DFT results

[a learned potential, harmonic, on a structure that the potential relaxed and DFT didn't] Ga24N23O24PZn24 in No. 8: first phononic band gap edge ratio from a machine-learned interatomic potential (upper/lower, 1 when there is no gap) = 1.2, vibrational zero-point energy calculated with a machine learning force field = 68.6 meV/atom, vibrational entropy at 298 K from a machine-learning potential = 1824 J/(mol K)
[PBEsol+DMFT] 1T-NbS2: Sommerfeld coefficient γ = 5.409 mJ/(mol K²) [experiment: NbS2 (phase not stated): Sommerfeld coefficient 10.71 mJ/(mol K²)]
[PBEsol+DMFT] manganese carbide (Mn2C) in No. 140: Sommerfeld coefficient γ = 26.121 mJ/(mol K²)
[r²SCAN] calcium cobalt arsenide (CaCo2As2) in No. 129: energy above the convex hull = 63 meV/atom, cohesive energy = 3.99 eV/atom, DOS at the Fermi level = 0.46 per eV per atom, band value of the electronic specific heat coefficient = 5.45 mJ/(mol K²), calculated density = 6.34 g/cc